Formula & Space group & Theory & Remark & Result \\
\hline
Sc17Ir6VO36 & P1, #1 & r2SCAN meta-GGA & - & cell volume V 699.6 Å³; number of atoms in the cell 60 \\
BaAg2S2 & I4/mmm, #139 & PET-OMAD-S (machine-learned potential) & - & unit cell volume 216.5 Å³; number of formula units Z 2 \\
Sr2BaIn & P4mm, #99 & AM05 & doubtful: it relaxed to a cell whose proportions differ from the given one's by over 8% & conventional cell volume 168.8 Å³; number of atoms in the cell 4; volume per atom 42.19 Å³ \\
Ba2LaTaO6 & C2/m & r2SCAN meta-GGA & - & volume of the unit cell 323.8 Å³; number of atoms in the cell 20; volume per atom 16.19 Å³ \\
layered perovskite K2MnF4 & - & DFT (PBEsol) & - & unit cell volume 229.9 Å³; number of formula units Z 2; volume per atom 16.42 Å³ \\
MgCd2S2Se & Imm2, #44 & DFT (PBEsol) & - & unit cell volume 301.0 Å³; number of atoms in the cell 12 \\
TaNbCSe2 & C2/m, #12 & r2SCAN+D3(BJ) & - & cell volume V (20 atoms) 346.1 Å³ \\
NbFePtPd & I-4m2, #119 & mBEEF & - & unit cell volume 116.1 Å³; number of atoms in the cell 8 \\